[the study of a defect (r2SCAN, against HSE06's band edges)] cubic CoSbS [P213, no. 198], cadmium interstitial defect: defect's formation energy in mid-gap, under the growth that favours it = 6.27 eV, interstitial's formation energy in mid-gap, from its element = 5.17 eV
[HISS] orthorhombic Cr2Ir3Pt3 [Fmmm, no. 69], on the lattice of Cr2Co3Ir3: density of states within about 0.2 eV of the Fermi level = 0.405 states/eV per atom, spin polarisation near the Fermi level = 39.17 %, largest spin moment on one atom = 3.002 μB
[r2SCAN+rVV10] Al–La–O–N glass (32.9 at.% Al, 9.8 at.% La, 43.5 at.% O and 13.7 at.% N) (remark: a learned potential made the glass): Cahill-Pohl minimum thermal conductivity at 300 K = 1.1 W/(m K), Cahill-Pohl minimum thermal conductivity at high temperature = 1.4 W/(m K), longitudinal speed of sound = 6.46 km/s, transverse speed of sound = 3.44 km/s
[r²SCAN] orthorhombic W2MoMn3B4 [Amm2, no. 38]: bulk modulus = 265 GPa
[r²SCAN] tetragonal TiRhPtZn [I-4m2, no. 119]: field gradient Vzz (Ti) = -0.85 ×10²¹ V/m², field gradient's asymmetry (Ti) = 0.00, quadrupole coupling size (Ti) = 5.09 MHz, highest NQR line (Ti) = 1.09 MHz, field gradient Vzz (Rh) = 3.71 ×10²¹ V/m², field gradient's asymmetry (Rh) = 0.00
[MACE-MPA-0 (machine-learned potential)] tetragonal LaNbS4 [I41/a, no. 88]: volume = 25 Å³/atom
[r2SCAN+rVV10 with HSE06 band edges] WSe2 on ZrNI (remark: this method failed a lab check: barrier for holes): hole barrier from the lower sheet into the upper = -0.150 eV
[r2SCAN+rVV10] trigonal CuPI5 [P3, no. 143]: volume = 37 Å³/atom
[GGA-PBEsol] BaAgBiS3 [P21/m], (100) surface, 8.2 Å film: surface electron affinity = 4.7 eV
[HSE] rutile MoO2 [P42/mnm, no. 136], +1.5% biaxial strain in the (110) plane, other dimensions held: magnetic moment = 0.7 μB/atom
[SevenNet-l3i5 (machine-learned potential)] trigonal Cu3CdZn2O6 [P3m1, no. 156]: bulk modulus = 116 GPa
[r²SCAN] monoclinic Li2MnSbSe4 [P2/m, no. 10]: field gradient Vzz (Mn) = 1.11 ×10²¹ V/m², field gradient's asymmetry (Mn) = 0.32, quadrupole coupling size (Mn) = 8.86 MHz, highest NQR line (Mn) = 2.61 MHz, field gradient Vzz (Sb) = 2.21 ×10²¹ V/m², field gradient's asymmetry (Sb) = 0.27